Mn3CuAu2Sn2 (Amm2) | DFT (PBE) (remark: another spin order may be lower) | magnetic moment: 10.21 μB per formula unit
C1 Cr6 (C2/m, No. 12) | DFT (r2SCAN) (remark: the magnetic order is undecided) | magnetic moment: 0.50 μB per formula unit
C3 Nb2 Zr2 (C2/m, No. 12) | DFT (r2SCAN) | magnetic moment: 0.00 μB per formula unit
In8Se (I4/mmm) | DFT (r2SCAN) | magnetic moment: 0.00 μB per formula unit
As2 Ni4 Np1 (P4_2/mnm, No. 136) | DFT (r2SCAN) | magnetic moment: 0.00 μB per formula unit
Fe8Al (R-3) | DFT (r2SCAN) | magnetic moment: 20.22 μB per formula unit
MgCdSeS (P3m1) | r2SCAN+rVV10 | magnetic moment: 0.00 μB per formula unit
Cr1 F6 Pt1 (P-1, No. 2) | hybrid DFT (HSE06) (remark: another spin order may be lower) | magnetic moment: 2.0 μB per formula unit